Calculated properties

SevenNet-0+D3(BJ) (machine-learned potential) gives Ba₂BiTaO₆ (R3̄) a volume of the unit cell (hexagonal axes) of 478.7 Å³ and a number of atoms in the cell of 30.

r2SCAN+rVV10 gives BaZnAsF (P4/nmm) a volume of the unit cell (8 atoms) of 168.3 Å³.

DFT-PBEsol gives ordered MgSi₀.₅Ge₀.₅O₃ (Cm) a volume of the unit cell of 214.7 Å³ and a number of atoms in the cell of 20.

DFT-r2SCAN gives Ti₄NiIr₃ (I4/mmm) a volume of the unit cell of 232.5 Å³, a number of formula units Z of 2 and a volume per atom of 14.53 Å³.

DFT (LDA) predicts that ZnGeO3 (R-3c) has a volume of the unit cell (hexagonal axes, 30 atoms) of 314.3 Å³.

DFT-PBEsol gives SiGeO₄ (Cmmm) a volume of the unit cell of 103.5 Å³ and a number of formula units Z of 2.

PET-OMat-S (machine-learned potential) gives KTlCl₂ (Fm3̄m) a volume of the unit cell (16 atoms) of 465.5 Å³.

DFT-PBEsol gives Cu3SeF2 (Immm) a volume of the unit cell of 161.2 Å³ and a number of atoms in the cell of 12.

r2SCAN+rVV10 gives langasite-type La₃Ga₅SnO₁₄ a volume of the unit cell (Z = 1) of 303.8 Å³.

PET-OMAD-S+D3(BJ) (machine-learned potential) gives ordered InI₀.₅Br₀.₅ (C2/m) a volume of the unit cell of 573.3 Å³ and a number of atoms in the cell of 16.

DFT-r2SCAN predicts that CaLu2HfO6 (Pc) has a volume of the unit cell of 257.8 Å³ and a number of formula units Z of 2.

DFT-r2SCAN gives Cs₂YBiTe (Pbcm) a volume of the unit cell (Z = 4) of 1040 Å³ and a volume per atom of 52.00 Å³.

DFT-HSE06 predicts that PbLa₂SnO₆ (R3) has a volume of the unit cell (hexagonal axes, 30 atoms) of 489.8 Å³ and a volume per atom of 16.33 Å³.

DFT-r2SCAN gives CaMgB₂O₅ (P2₁/c) a volume of the unit cell of 731.5 Å³ and a number of atoms in the cell of 72.

MACE-MPA-0 (machine-learned potential) gives actinium nitride (P6₃mc) a volume of the unit cell (4 atoms) of 100.2 Å³ and a volume per atom of 25.06 Å³.

DFT-r2SCAN predicts that CuBe (Pm-3m) has a volume of the unit cell of 19.10 Å³ and a number of formula units Z of 1.

DFT-r2SCAN predicts that pyrite-type lead dioxide has a volume of the unit cell (12 atoms) of 154.6 Å³ and a volume per atom of 12.88 Å³.

DFT-PBE gives Nd2Co12P7 (P-6) a volume of the unit cell of 258.9 Å³ and a number of formula units Z of 1.

PET-OMAD-S (machine-learned potential) gives Ag₃Sn₄ (R3̄m) a volume of the unit cell (hexagonal axes) of 462.5 Å³ and a number of formula units Z of 3.

DFT-r2SCAN gives layered alpha-lithium aluminum oxide a volume of the unit cell (hexagonal axes, Z = 3) of 95.88 Å³.

DFT-r2SCAN gives La₃Te₂S (P3̄m1) a volume of the unit cell (6 atoms) of 186.9 Å³.

SevenNet-0 (machine-learned potential) predicts that Co3CuO (Pm-3m) has a volume of the unit cell of 55.38 Å³ and a number of formula units Z of 1.

DFT-r2SCAN gives Ag₃Pb (Fm3̄m) a volume of the unit cell (16 atoms) of 322.2 Å³ and a volume per atom of 20.14 Å³.

PBE+D3(BJ) predicts that ordered SnS₀.₇₅Se₁.₂₅ (P3m1) has a volume of the unit cell of 276.7 Å³ and a number of atoms in the cell of 12.

PET-OMAD-S (machine-learned potential) gives Sr₃Ag₂Mg₂P₄ (P3̄m1) a volume of the unit cell (11 atoms) of 249.3 Å³.

DFT-r2SCAN predicts that BaAgAsS4 (I-4) has a volume of the unit cell of 421.6 Å³ and a number of formula units Z of 2.

r2SCAN+U gives MnAs₂O₇ (P2₁) a volume of the unit cell (Z = 2) of 262.8 Å³.

EAM (force field) gives Ag7Pb (Fm-3m) a volume of the unit cell (Z = 4) of 598.1 Å³ and a volume per atom of 18.69 Å³.

r2SCAN+rVV10 predicts that kawazulite (Bi₂Te₂Se) has a volume of the unit cell (hexagonal axes, Z = 3) of 498.2 Å³.

DFT-HSE06 gives Ca₈AgAu₃ (P422) a volume of the unit cell (12 atoms) of 368.9 Å³.

GFN1-xTB (tight binding) predicts that AlGaP₂ (Pmn2₁) has a volume of the unit cell of 183.9 Å³, a number of formula units Z of 2 and a volume per atom of 22.99 Å³.

DFT-r2SCAN gives orthorhombic perovskite barium metaplumbate a volume of the unit cell of 315.8 Å³ and a number of formula units Z of 4.